Calculated properties

Q: What does r2SCAN+U give for tetragonal NaMn$_{2}$F$_{6}$ (space group P4$_{2}$nm)?
A: The cell volume V is 232.7 Å³, the number of atoms in the cell is 18 and the volume per atom is 12.93 Å³.

Task: estimate the r2SCAN+rVV10 result for cubic K$_{2}$NaLuCl$_{6}$ (space group Fm-3m).
Answer: cell volume V 1121 Å³ and number of atoms in the cell 40